{"compound": "La3FeAlS7", "space_group": "P63", "system": "(10-10) surface, ending in half a plane of Fe over S", "method": "r²SCAN", "site-projected magnetic moment of the outermost Fe atoms [μB]": 3.08}
{"compound": "CePtSb", "space_group": "No. 216", "method": "r2SCAN+rVV10", "magnetic moment per atom [μB/atom]": 0.3}
{"compound": "wurtzite aluminium antimonide", "space_group": "No. 186", "system": "Al-on-Sb antisite defect (Al_Sb)", "method": "r2SCAN+rVV10 with HSE06 band edges", "remark": "further charges may be stable", "number of unpaired electrons (q = -1)": 1, "number of unpaired electrons (q = -2)": 0.00}
{"compound": "MgZrNiZn", "space_group": "No. 216", "method": "r²SCAN", "dNN(Mg–Ni) [Å]": 2.75, "dNN(Mg–Zn) [Å]": 2.75, "dNN(Zr–Ni) [Å]": 2.75}
{"compound": "SrCaN", "space_group": "No. 12", "method": "r2SCAN+rVV10", "C11 [GPa]": 47.5, "C12 [GPa]": 6.4, "C13 [GPa]": 10.9, "C22 [GPa]": 89.3, "C23 [GPa]": 25.5, "C33 [GPa]": 81.4}
{"compound": "Ti3Ta2NbV3Ru3", "space_group": "No. 35", "method": "r²SCAN", "lowest optical phonon frequency at Γ (imaginary shown as negative) [1/cm]": 118.8}
{"compound": "BaZn2O3", "space_group": "No. 71", "method": "r²SCAN", "calculated energy gap [eV]": 2.1}
{"compound": "elemental antimony", "space_group": "No. 64", "method": "r2SCAN+rVV10", "Sb–Sb nearest-neighbor distance [Å]": 2.86}